First-principles data

r2SCAN meta-GGA gives potassium tetrafluoroaluminate [P2₁/c] a magnetic moment of 0.00 μB per formula unit. r2SCAN meta-GGA gives the potassium radium barium antimonide K₃Ra₂BaSb₃ [Imm2] a magnetic moment of 0.00 μB per formula unit. r2SCAN meta-GGA predicts that ThBe2 [P6/mmm] has a magnetic moment of 0.00 μB per formula unit. r2SCAN+D4 predicts that Zr₂BBr₂ [R3̄m] has a magnetic moment of 0.00 μB per formula unit. r2SCAN meta-GGA gives the strontium indium protactinium oxide Sr₂InPaO₆ [P2₁/c] a magnetic moment of 0.00 μB per formula unit. r2SCAN meta-GGA predicts that the lutetium scandium oxide LuSc₃O₆ [R3] has a magnetic moment of 0.00 μB per formula unit. r2SCAN+rVV10 predicts that PdBr₂F [Immm] has a magnetic moment of 0.00 μB per formula unit. r2SCAN+U gives the magnesium tungsten oxide MgW₉O₂₄ [R3] (remark: the magnetic order is undecided) a magnetic moment of 2.00 μB per formula unit. r2SCAN meta-GGA gives the magnesium iridium cobalt carbide MgIr₂CoC [P4/mmm] (remark: another spin order may be lower) a magnetic moment of 1.7 μB per formula unit. r2SCAN meta-GGA gives TiFe₄Co₄ZnGa₂ [I4̄m2] a magnetic moment of 14.12 μB per formula unit. r2SCAN meta-GGA predicts that Fe5Si3O12 [Cc] has a magnetic moment of 0.00 μB per formula unit. r2SCAN meta-GGA predicts that the barium hafnium nitride BaHf₆N₉ [P3̄1m] has a magnetic moment of 0.00 μB per formula unit. PBEsol+SOC predicts that intermetallic MoPt₃ [Pm3̄m] has a magnetic moment of 1.51 μB per formula unit. r2SCAN+rVV10 predicts that CsTe4 [P21/c] has a magnetic moment of 0.00 μB per formula unit. r2SCAN meta-GGA predicts that Nb5W [P4/mmm] has a magnetic moment of 0.00 μB per formula unit. r2SCAN+rVV10 predicts that KGe2I5 [I4/mcm] has a magnetic moment of 0.00 μB per formula unit.